r²SCAN+U run on delafossite AgFeO2 (space group R-3m) finished: relative change in cell parameter a (%) for a relative volume change of 1% = 0.42, percentage change in lattice constant c for a volume change of 1% = 0.16
r²SCAN run on Sr3CdIrO6 (space group R-3c, No. 167) finished: relative change in cell parameter a (%) for a relative volume change of 1% = 0.37, percentage change in lattice constant c for a volume change of 1% = 0.27
r²SCAN+U+rVV10 run on Fe(NH3)2C2O4 (space group C2/c, No. 15) finished: relative change in cell parameter a (%) for a relative volume change of 1% = 0.45, axial strain εb (%) at a volume strain of 1% = 0.64, percentage change in lattice constant c for a volume change of 1% = 0.16
r²SCAN run on Ba4PtTi2O10 (space group Cmce) finished: relative change in cell parameter a (%) for a relative volume change of 1% = 0.28, axial strain εb (%) at a volume strain of 1% = 0.30, percentage change in lattice constant c for a volume change of 1% = 0.42
r²SCAN run on Sr6YGa(BO3)6 (space group R-3) finished: relative change in cell parameter a (%) for a relative volume change of 1% = 0.40, percentage change in lattice constant c for a volume change of 1% = 0.19
r²SCAN+rVV10 run on Sc2TeS2 (space group Immm, No. 71) finished: relative change in cell parameter a (%) for a relative volume change of 1% = 0.30, axial strain εb (%) at a volume strain of 1% = 0.19, percentage change in lattice constant c for a volume change of 1% = 0.51
r²SCAN+rVV10 run on C8H11FeO5 (space group P21/m, No. 11) finished: relative change in cell parameter a (%) for a relative volume change of 1% = 0.61, axial strain εb (%) at a volume strain of 1% = 0.22, percentage change in lattice constant c for a volume change of 1% = 0.25
r²SCAN run on Ba3Cr2S6 (space group R-3c) finished: relative change in cell parameter a (%) for a relative volume change of 1% = 0.33, percentage change in lattice constant c for a volume change of 1% = 0.33
r²SCAN run on Ti3Se4 (space group C2/m, No. 12) finished: relative change in cell parameter a (%) for a relative volume change of 1% = 0.35, axial strain εb (%) at a volume strain of 1% = 0.30, percentage change in lattice constant c for a volume change of 1% = 0.38
r²SCAN+rVV10 run on InAlAs2 (space group R3m, No. 160) finished: relative change in cell parameter a (%) for a relative volume change of 1% = 0.34, percentage change in lattice constant c for a volume change of 1% = 0.32
r²SCAN+rVV10 run on Cu2MgGeTe4 (space group I-42m, No. 121) finished: relative change in cell parameter a (%) for a relative volume change of 1% = 0.32, percentage change in lattice constant c for a volume change of 1% = 0.36
r²SCAN run on NaHSO4·H2O (space group Cc, No. 9) finished: relative change in cell parameter a (%) for a relative volume change of 1% = 0.24, axial strain εb (%) at a volume strain of 1% = 0.24, percentage change in lattice constant c for a volume change of 1% = 0.39
r²SCAN run on SrPd2Ge2 (space group I4/mmm, No. 139) finished: relative change in cell parameter a (%) for a relative volume change of 1% = 0.32, percentage change in lattice constant c for a volume change of 1% = 0.36
r²SCAN run on Ag2CdGeS4 (space group Pna21, No. 33) finished: relative change in cell parameter a (%) for a relative volume change of 1% = 0.30, axial strain εb (%) at a volume strain of 1% = 0.43, percentage change in lattice constant c for a volume change of 1% = 0.27
r²SCAN run on MnRhAs (space group P-62m) finished: relative change in cell parameter a (%) for a relative volume change of 1% = 0.29, percentage change in lattice constant c for a volume change of 1% = 0.41
r²SCAN run on CaAs2O6 (space group P-31m) finished: relative change in cell parameter a (%) for a relative volume change of 1% = 0.19, percentage change in lattice constant c for a volume change of 1% = 0.62